DFT results

Q: What does r2SCAN meta-GGA give for Ca5Mg2Zn in #55?
A: The magnitude of C_Q(Zn) is 9.16 MHz and the Zn NQR frequency ν_NQR (highest line) is 2.75 MHz.

Task: estimate the r2SCAN meta-GGA result for Ca2InSi2 in #65.
Answer: magnitude of C_Q(In) 90.1 MHz, In NQR frequency ν_NQR (highest line) 14.7 MHz, principal EFG component V_zz at the Si site -2.58 ×10²¹ V/m² and EFG asymmetry (Si) 0.58

Q: What does r²SCAN+U give for Rb3V2Cl2F5 in I4/mmm?
A: The magnitude of C_Q(Cl) is 12.7 MHz and the Cl NQR frequency ν_NQR (highest line) is 6.37 MHz.

Task: estimate the r2SCAN meta-GGA result for Eu2H3I in #164.
Answer: magnitude of C_Q(I) 196 MHz and I NQR frequency ν_NQR (highest line) 58.7 MHz

Task: estimate the r2SCAN meta-GGA result for Sr2Pd4Zn3Al in #115.
Answer: magnitude of C_Q(Al) 0.544 MHz and Al NQR frequency ν_NQR (highest line) 0.163 MHz

Q: What does r2SCAN meta-GGA give for Cu3CrS4 in #121?
A: The magnitude of C_Q(S) is 1.14 MHz and the S NQR frequency ν_NQR (highest line) is 0.575 MHz.

Q: What does r2SCAN meta-GGA give for Zr3Ir2In3 in #189?
A: The magnitude of C_Q(In) is 178 MHz and the In NQR frequency ν_NQR (highest line) is 29.1 MHz.

Task: estimate the r2SCAN meta-GGA result for CaMgZnGa2 in #119.
Answer: magnitude of C_Q(Mg) 3.45 MHz, Mg NQR frequency ν_NQR (highest line) 1.03 MHz, principal EFG component V_zz at the Zn site -0.94 ×10²¹ V/m², EFG asymmetry (Zn) 0.00, magnitude of C_Q(Zn) 2.78 MHz and Zn NQR frequency ν_NQR (highest line) 0.835 MHz